Simulation summary

P4/mmm MnPd(110) on Pnma MoO3(100) / r2SCAN+rVV10 with HSE06 band edges (remark: this method failed a lab check: a barrier's change between two metals on one substrate) / electron barrier 0.28 eV / hole barrier 2.92 eV
triclinic In3Ga4AsSb6 (#1) / PBEsol0 / calculated widest gap near the Fermi level 0.879 eV / calculated gap between filled and empty levels 0.879 eV
monoclinic BaIr2Si9 (#15) / DFT-r2SCAN / bulk modulus 131 GPa
WGa3 (Pmm2) / DFT-PBEsol / calculated band gap 0.00 eV
tetragonal YHf2N3 (#139) / DFT-HSE06 / lowest optical phonon at the zone centre (negative if imaginary) 133.8 cm⁻¹
NaZn2GaS4 (I-42m) / r2SCAN with spin–orbit coupling / r2SCAN gap with the coupling 2.68 eV
orthorhombic Ac2GaN3 (#36) / r2SCAN+rVV10 / formation energy -1.12 eV/atom
monoclinic C6H6N4O3Pb (#14) / DFT-HSE06 / calculated band gap 3.13 eV
HgFe2Br8 (C2/m) / r2SCAN+U+rVV10 shifted to the HSE06 gap / refractive index at long wavelengths 2.10 / electronic permittivity 4.41 / refractive index at 589 nm 2.31 / birefringence at long wavelengths 0.154 / birefringence at 589 nm 0.248 / onset of direct absorption at 1 per μm 2.57 eV
tetragonal CaY2Cu (#123) / DFT-r2SCAN / interband ε2 (3 eV) 4.6 / interband ε2 (5 eV) 5.8
hexagonal Ti2TaC (#194) / PET-OMat-S (machine-learned potential) / volume 14.4 Å³/atom
orthorhombic SrTeSe3 (#62) / r2SCAN+rVV10 / mean Bader charge (Sr) 1.53 e / mean Bader charge (Te) 0.86 e / mean Bader charge (Se) -0.80 e